At the HSE06 + spin-orbit coupling level, AgF in P63/mmc shows an intrinsic electrical conductivity in the a direction divided by the relaxation time at 900 K of 0.0021 ×10¹⁸ per Ω m s and an intrinsic c-axis conductivity normalised by the relaxation time τ at 900 K of 0.0029 ×10¹⁸ per Ω m s.
At the HSE06 + spin-orbit coupling level, AlGeTe3 in P-31m shows an intrinsic electrical conductivity in the a direction divided by the relaxation time at 900 K of 0.0022 ×10¹⁸ per Ω m s and an intrinsic c-axis conductivity normalised by the relaxation time τ at 900 K of 0.00095 ×10¹⁸ per Ω m s.
At the r2SCAN + spin-orbit coupling level, Cu2CdGeTeSe3 in Cm (remark: The undoped crystal's own electrons and holes change the coefficient by 10 μV/K or more up to 10¹⁸ per cm³ at 300 K, up to 10¹⁹ at 600 K and up to 10²⁰ at 900 K, and the second set's often at heavier doping and lower temperature too. Those values, of which some even have their sign reversed, hang on the gap, and on giving electrons and holes the same relaxation time. r2SCAN usually makes a gap too narrow. HSE06 gives these bands a gap of 0.72 eV) shows an undoped electrical conductivity over relaxation time along the best-conducting direction at 300 K of 0.13 ×10¹⁸ per Ω m s, an undoped electrical conductivity over relaxation time along the best-conducting direction at 600 K of 0.78 ×10¹⁸ per Ω m s, an undoped electrical conductivity over relaxation time along the best-conducting direction at 900 K of 2.1 ×10¹⁸ per Ω m s, an undoped electrical conductivity over relaxation time along the second principal axis at 300 K of 0.11 ×10¹⁸ per Ω m s, an undoped electrical conductivity over relaxation time along the second principal axis at 600 K of 0.76 ×10¹⁸ per Ω m s and an undoped electrical conductivity over relaxation time along the second principal axis at 900 K of 2.0 ×10¹⁸ per Ω m s.
At the r2SCAN + spin-orbit coupling level, L12 TiPt3 in Pm-3m (remark: The undoped crystal's own electrons and holes change the coefficient by 10 μV/K or more up to 10²¹ per cm³ at 300 K, up to 10²¹ at 600 K and up to 10²¹ at 900 K, and the second set's often at heavier doping and lower temperature too. Those values, of which some even have their sign reversed, hang on the overlap, and on giving electrons and holes the same relaxation time. HSE06 gives these bands no gap) shows an undoped electrical conductivity over relaxation time at 300 K of 100 ×10¹⁸ per Ω m s, an undoped electrical conductivity over relaxation time at 600 K of 110 ×10¹⁸ per Ω m s and an undoped electrical conductivity over relaxation time at 900 K of 110 ×10¹⁸ per Ω m s.
At the r2SCAN + spin-orbit coupling level, Be2Ge2AsP3 in C2 (remark: The undoped crystal's own electrons and holes change the coefficient by 10 μV/K or more up to 10¹⁸ per cm³ at 900 K, and the second set's often at heavier doping and lower temperature too. Those values hang on the gap, and on giving electrons and holes the same relaxation time. r2SCAN usually makes a gap too narrow. HSE06 gives these bands a gap of 1.44 eV) shows an undoped electrical conductivity over relaxation time at 600 K of 0.00031 ×10¹⁸ per Ω m s and an undoped electrical conductivity over relaxation time at 900 K of 0.016 ×10¹⁸ per Ω m s.
At the r2SCAN + spin-orbit coupling level, Bi4O7 in P-1 (remark: The undoped crystal's own electrons and holes change the coefficient by 10 μV/K or more up to 10¹⁸ per cm³ at 900 K, and the second set's often at heavier doping and lower temperature too. Those values hang on the gap, and on giving electrons and holes the same relaxation time. r2SCAN usually makes a gap too narrow. HSE06 gives these bands a gap of 2.14 eV) shows an undoped electrical conductivity over relaxation time along the best-conducting direction at 900 K of 0.0015 ×10¹⁸ per Ω m s, an undoped electrical conductivity over relaxation time along the second principal axis at 900 K of 0.00088 ×10¹⁸ per Ω m s and a smallest principal value of intrinsic σ/τ at 900 K of 0.00073 ×10¹⁸ per Ω m s.
According to HSE06 + spin-orbit coupling, CdSnGeAsP in P1 has an undoped electrical conductivity over relaxation time along the best-conducting direction at 300 K of 0.84 ×10¹⁸ per Ω m s, an undoped electrical conductivity over relaxation time along the best-conducting direction at 600 K of 3.3 ×10¹⁸ per Ω m s, an undoped electrical conductivity over relaxation time along the best-conducting direction at 900 K of 6.9 ×10¹⁸ per Ω m s, an undoped electrical conductivity over relaxation time along the second principal axis at 300 K of 0.53 ×10¹⁸ per Ω m s, an undoped electrical conductivity over relaxation time along the second principal axis at 600 K of 2.2 ×10¹⁸ per Ω m s and an undoped electrical conductivity over relaxation time along the second principal axis at 900 K of 5.2 ×10¹⁸ per Ω m s.
According to r2SCAN + spin-orbit coupling, Cd4ZnS5 in R3m has an undoped electrical conductivity over relaxation time at 900 K of 0.00029 ×10¹⁸ per Ω m s.
According to HSE06 + spin-orbit coupling, BaCa4Te5 in C2/m has an undoped electrical conductivity over relaxation time at 900 K of 4.4e-05 ×10¹⁸ per Ω m s.
At the r2SCAN + spin-orbit coupling level, beta-AuSe in C2/m (remark: The undoped crystal's own electrons and holes change the coefficient by 10 μV/K or more up to 10²⁰ per cm³ at 300 K, up to 10²⁰ at 600 K and up to 10²⁰ at 900 K, and the second set's often at heavier doping and lower temperature too. Those values, of which some even have their sign reversed, hang on the overlap, and on giving electrons and holes the same relaxation time. r2SCAN can close a real gap. HSE06 gives these bands a gap of 0.15 eV) shows a smallest principal value of intrinsic σ/τ at 300 K of 1.9 ×10¹⁸ per Ω m s, a smallest principal value of intrinsic σ/τ at 600 K of 3.6 ×10¹⁸ per Ω m s and a smallest principal value of intrinsic σ/τ at 900 K of 5.6 ×10¹⁸ per Ω m s.
According to r2SCAN + spin-orbit coupling, MgHgSn2P4 in I-4 (remark: The undoped crystal's own electrons and holes change the coefficient by 10 μV/K or more up to 10¹⁸ per cm³ at 900 K, and the second set's often at heavier doping and lower temperature too. Those values hang on the gap, and on giving electrons and holes the same relaxation time. r2SCAN usually makes a gap too narrow. HSE06 gives these bands a gap of 1.33 eV) has an undoped electrical conductivity over relaxation time at 600 K of 0.00032 ×10¹⁸ per Ω m s and an undoped electrical conductivity over relaxation time at 900 K of 0.015 ×10¹⁸ per Ω m s.
According to HSE06 + spin-orbit coupling, Ag2HgSiO4 in Fmm2 has an intrinsic electrical conductivity in the a direction divided by the relaxation time at 600 K of 0.00015 ×10¹⁸ per Ω m s, an intrinsic electrical conductivity in the a direction divided by the relaxation time at 900 K of 0.010 ×10¹⁸ per Ω m s, an intrinsic σ/τ along b at 600 K of 0.00028 ×10¹⁸ per Ω m s, an intrinsic σ/τ along b at 900 K of 0.019 ×10¹⁸ per Ω m s, an intrinsic c-axis conductivity normalised by the relaxation time τ at 600 K of 0.00015 ×10¹⁸ per Ω m s and an intrinsic c-axis conductivity normalised by the relaxation time τ at 900 K of 0.0099 ×10¹⁸ per Ω m s.
At the HSE06 + spin-orbit coupling level, Tl2PbZrS4 in C2/c shows an undoped electrical conductivity over relaxation time at 600 K of 2.4e-05 ×10¹⁸ per Ω m s and an undoped electrical conductivity over relaxation time at 900 K of 0.0021 ×10¹⁸ per Ω m s.
According to HSE06 + spin-orbit coupling, Ga4GeSb2Te in I-42m has an intrinsic electrical conductivity in the a direction divided by the relaxation time at 600 K of 0.0029 ×10¹⁸ per Ω m s, an intrinsic electrical conductivity in the a direction divided by the relaxation time at 900 K of 0.065 ×10¹⁸ per Ω m s, an intrinsic c-axis conductivity normalised by the relaxation time τ at 600 K of 0.0026 ×10¹⁸ per Ω m s and an intrinsic c-axis conductivity normalised by the relaxation time τ at 900 K of 0.056 ×10¹⁸ per Ω m s.
According to HSE06 + spin-orbit coupling, Cu3PSe4 in I-42m has an undoped electrical conductivity over relaxation time at 600 K of 0.0011 ×10¹⁸ per Ω m s and an undoped electrical conductivity over relaxation time at 900 K of 0.039 ×10¹⁸ per Ω m s.
At the r2SCAN + spin-orbit coupling level, SrIn2P2 in R-3m (remark: The undoped crystal's own electrons and holes change the coefficient by 10 μV/K or more up to 10¹⁸ per cm³ at 900 K, and the second set's often at heavier doping and lower temperature too. Those values hang on the gap, and on giving electrons and holes the same relaxation time. r2SCAN usually makes a gap too narrow. HSE06 gives these bands a gap of 0.95 eV) shows an undoped electrical conductivity over relaxation time at 600 K of 0.0020 ×10¹⁸ per Ω m s and an undoped electrical conductivity over relaxation time at 900 K of 0.042 ×10¹⁸ per Ω m s.